Calculations on Mg substituting for Bi (6-fold site) in LaBi2FeO6 (R3) (1 in 8) with DFT (PBEsol) yield a mean dopant-site bond length (CN = 6) of 2.180 Å and a ΔV/V (per-atom volumes) of 0.204 %.